DFT results

C5H13ClN2O2 (space group P21); r2SCAN+rVV10; C11 41.5 GPa; C12 17.3 GPa; C13 15.2 GPa; C22 35.6 GPa; C23 17.6 GPa; C33 34.2 GPa